When LiPS4 in #12 is calculated with r2SCAN+rVV10, the formation energy is -0.5 eV/atom.
We ran LAK on Be2Cu3Zn in #164 (remark: doubtful: it includes the strain energy of another functional's geometry) and found that its formation energy is 0.0 eV/atom.
When Cu4KS3 in #123 is calculated with r2SCAN+rVV10, the formation energy is -0.5 eV/atom.
When AlGaInN3 in #156 is calculated with DFT-PBE, the formation energy is -0.5 eV/atom.
When iron oxyhydroxide (FeO(OH)) in #24 is calculated with r2SCAN+U, the formation energy is -1.3 eV/atom. In the lab, FeO(OH) (goethite, Pnma) shows a formation enthalpy of -133.85 kcal/mol (298 K).
We ran r2SCAN+rVV10 on F3K2Tl in #139 and found that its formation energy is -2.6 eV/atom.
When GeO6Si2 in #5 is calculated with DFT (r2SCAN) (remark: doubtful: it includes the strain energy of another functional's geometry), the formation energy is -2.6 eV/atom.
We ran DFT-PBEsol on KThSe4 in Cmmm and found that its formation energy is -1.2 eV/atom.
We ran DFT (r2SCAN) on CoKO2 in #194 and found that its formation energy is -1.4 eV/atom.
We ran DFT (r2SCAN) on KPt2Ge2 in I4/mmm and found that its formation energy is -0.5 eV/atom.
When PtTe in #166 is calculated with vdW-DF-cx, the formation energy is -0.3 eV/atom.
We ran r2SCAN+rVV10 on LaSe2Tl in #194 and found that its formation energy is -1.6 eV/atom.